First-principles data

indium aluminum arsenide (InAl₂As₃) [Cc], valence-band holes; r2SCAN with spin–orbit coupling; Seebeck coefficient at 900 K and a carrier concentration of 1e+18 cm⁻³: 673 μV/K; Seebeck coefficient at 900 K and a carrier concentration of 1e+19 cm⁻³: 476 μV/K; Seebeck coefficient at 900 K and a carrier concentration of 1e+20 cm⁻³: 285 μV/K; Seebeck coefficient at 900 K and a carrier concentration of 1e+21 cm⁻³: 125 μV/K
Cu₂ZnSiTe₃S [Cm], valence-band holes; r2SCAN with spin–orbit coupling (remark: The undoped crystal's own electrons and holes change the coefficient by 10 μV/K or more up to 10¹⁸ per cm³ at 600 K and up to 10¹⁹ at 900 K, and the second set's often at heavier doping and lower temperature too. Those values, of which some even have their sign reversed, hang on the gap, and on giving electrons and holes the same relaxation time. r2SCAN usually makes a gap too narrow. HSE06 gives these bands a gap of 1.02 eV); Seebeck coefficient at 900 K and a carrier concentration of 1e+18 cm⁻³: -11 μV/K; Seebeck coefficient at 900 K and a carrier concentration of 1e+19 cm⁻³: 377 μV/K; Seebeck coefficient at 900 K and a carrier concentration of 1e+20 cm⁻³: 277 μV/K; Seebeck coefficient at 900 K and a carrier concentration of 1e+21 cm⁻³: 138 μV/K
monoclinic LaTaO4 [P21/c], holes; HSE06 with spin–orbit coupling; Seebeck coefficient at 900 K and a carrier concentration of 1e+18 cm⁻³: 855 μV/K; Seebeck coefficient at 900 K and a carrier concentration of 1e+19 cm⁻³: 656 μV/K; Seebeck coefficient at 900 K and a carrier concentration of 1e+20 cm⁻³: 458 μV/K; Seebeck coefficient at 900 K and a carrier concentration of 1e+21 cm⁻³: 262 μV/K
mercury phosphide (HgP₂) [P6₃/mmc], valence-band holes; r2SCAN with spin–orbit coupling (remark: The undoped crystal's own electrons and holes change the coefficient by 10 μV/K or more up to 10¹⁹ per cm³ at 600 K and up to 10²⁰ at 900 K, and the second set's often at heavier doping and lower temperature too. Those values, of which some even have their sign reversed, hang on the gap, and on giving electrons and holes the same relaxation time. r2SCAN usually makes a gap too narrow. HSE06 gives these bands a gap of 0.27 eV); Seebeck coefficient at 900 K and a carrier concentration of 1e+18 cm⁻³: -67 μV/K; Seebeck coefficient at 900 K and a carrier concentration of 1e+19 cm⁻³: 90 μV/K; Seebeck coefficient at 900 K and a carrier concentration of 1e+20 cm⁻³: 294 μV/K; Seebeck coefficient at 900 K and a carrier concentration of 1e+21 cm⁻³: 179 μV/K
potassium copper chloride (K₂CuCl₃) [Pnma], valence-band holes; r2SCAN with spin–orbit coupling (remark: The holes are so heavy that they may hop rather than move in bands, which the calculation assumes); Seebeck coefficient at 900 K and a carrier concentration of 1e+18 cm⁻³: 853 μV/K; Seebeck coefficient at 900 K and a carrier concentration of 1e+19 cm⁻³: 654 μV/K; Seebeck coefficient at 900 K and a carrier concentration of 1e+20 cm⁻³: 456 μV/K; Seebeck coefficient at 900 K and a carrier concentration of 1e+21 cm⁻³: 259 μV/K
NdAsO4 [I41/a], holes; r2SCAN with spin–orbit coupling (remark: The holes are so heavy that they may hop rather than move in bands, which the calculation assumes); Seebeck coefficient at 900 K and a carrier concentration of 1e+18 cm⁻³: 898 μV/K; Seebeck coefficient at 900 K and a carrier concentration of 1e+19 cm⁻³: 700 μV/K; Seebeck coefficient at 900 K and a carrier concentration of 1e+20 cm⁻³: 501 μV/K; Seebeck coefficient at 900 K and a carrier concentration of 1e+21 cm⁻³: 304 μV/K
SiTeS [P2₁/c], valence-band holes; HSE06 with spin–orbit coupling; Seebeck coefficient at 900 K and a carrier concentration of 1e+18 cm⁻³: 798 μV/K; Seebeck coefficient at 900 K and a carrier concentration of 1e+19 cm⁻³: 599 μV/K; Seebeck coefficient at 900 K and a carrier concentration of 1e+20 cm⁻³: 401 μV/K; Seebeck coefficient at 900 K and a carrier concentration of 1e+21 cm⁻³: 204 μV/K
indium aluminum antimonide (In₃AlSb₄) [I4̄2m], valence-band holes; HSE06 with spin–orbit coupling; Seebeck coefficient at 900 K and a carrier concentration of 1e+18 cm⁻³: 424 μV/K; Seebeck coefficient at 900 K and a carrier concentration of 1e+19 cm⁻³: 369 μV/K; Seebeck coefficient at 900 K and a carrier concentration of 1e+20 cm⁻³: 189 μV/K; Seebeck coefficient at 900 K and a carrier concentration of 1e+21 cm⁻³: 75 μV/K